Simulation summary

Hg<sub>2</sub>ZnSTe<sub>2</sub> (Imm2, No. 44) by GGA-PBEsol → volume of the conventional unit cell (Z = 2) 348.2 Å³
hexagonal MgB<sub>2</sub> by DFT-LDA → unit-cell volume 27.53 Å³, number of atoms in the cell 3
Zr2SnC MAX phase (P63/mmc) by r2SCAN meta-GGA → unit cell volume 144.6 Å³, number of atoms in the cell 8
Sc<sub>6</sub>SiTe<sub>3</sub>Se<sub>2</sub> (C2/m, No. 12) by r2SCAN meta-GGA → unit cell volume 551.0 Å³, number of atoms in the cell 24
BeSiO<sub>3</sub> (Cc, No. 9) by r2SCAN meta-GGA → unit cell volume (20 atoms) 236.6 Å³
InGa<sub>4</sub>P<sub>5</sub> (I-4, No. 82) by MACE-MPA-0 (machine-learned potential) → unit-cell volume (20 atoms) 440.1 Å³
Sn<sub>3</sub>TaS<sub>8</sub> (P-3m1, No. 164) by GGA-PBEsol → unit cell volume (12 atoms) 275.3 Å³, volume per atom 22.94 Å³
Y<sub>3</sub>Mg<sub>3</sub>IrCuAu (P-6, No. 174) by r2SCAN meta-GGA → unit cell volume 193.5 Å³, number of formula units Z 1
Cu<sub>2</sub>CdSnS<sub>4</sub> (Pmm2, No. 25) by GGA-PBEsol → cell volume V (Z = 1) 167.1 Å³
Zn11AlSn (C2/m) by r2SCAN meta-GGA → cell volume V (Z = 2) 411.1 Å³, volume per atom 15.81 Å³
LiMnTe<sub>2</sub> (Pnnm, No. 58) by r2SCAN meta-GGA → volume of the conventional unit cell 193.5 Å³, number of formula units Z 2
HfZrO<sub>4</sub> (P2<sub>1</sub>, No. 4) by GGA-PBEsol → cell volume 137.5 Å³, number of atoms in the cell 12, volume per atom 11.46 Å³
CaRe<sub>2</sub>O<sub>8</sub> (P-3m1, No. 164) by r2SCAN meta-GGA → conventional cell volume (Z = 1) 205.3 Å³
ReOs (Pmma, No. 51) by GGA-PBE → cell volume V 58.32 Å³, number of atoms in the cell 4
PbHo5Te5 (C2/m) by r2SCANh → conventional cell volume (22 atoms) 690.6 Å³
Na2LiCu3C6 (R32) by PET-OMat-S (machine-learned potential) → conventional cell volume (hexagonal axes, Z = 3) 669.4 Å³